Calculated properties

When BaSnO2 (barium tin oxide) (P21/c) is calculated with r²SCANh, the unit cell volume is 315.4 Å³ and the number of atoms in the cell is 16.
When BrClH6K4Pd2 (Imm2) is calculated with PET-OMat-S (machine-learned potential), the unit cell volume is 563.7 Å³, the number of formula units Z is 2 and the volume per atom is 20.13 Å³.
We ran PBEsol on SrHfF6 (strontium hafnium fluoride) (R-3m) and found that its unit cell volume (hexagonal axes) is 336.6 Å³ and its number of atoms in the cell is 24.
We ran r²SCANh on Ca4ZrN4 (calcium zirconium nitride) (P-43m) and found that its unit cell volume is 154.1 Å³, its number of formula units Z is 1 and its volume per atom is 17.12 Å³.
When CdH2O6Pu (P1) is calculated with r²SCAN, the unit cell volume is 125.8 Å³ and the number of atoms in the cell is 10.
When NbC (niobium carbide) (P63/mmc) is calculated with r²SCAN, the unit cell volume (4 atoms) is 44.88 Å³.
When V7Cr (I4/mmm) is calculated with OFR2, the unit cell volume is 205.1 Å³, the number of formula units Z is 2 and the volume per atom is 12.82 Å³.
We ran PBEsol on AsBiGe2Se5 (Cm) and found that its unit cell volume (18 atoms) is 445.8 Å³.
When skutterudite CeP12Ru4 is calculated with BLYP, the unit cell volume (34 atoms) is 560.3 Å³ and the volume per atom is 16.48 Å³.
When PtCu intermetallic (Cmcm) is calculated with PBEsol, the unit cell volume is 106.4 Å³, the number of atoms in the cell is 8 and the volume per atom is 13.30 Å³.
We ran r²SCAN on Sc8RhAu2 (C2/m) and found that its unit cell volume (Z = 2) is 465.5 Å³ and its volume per atom is 21.16 Å³.
We ran HISS on Pt2RhCu3 intermetallic (P4/mmm) and found that its unit cell volume is 81.06 Å³ and its number of atoms in the cell is 6.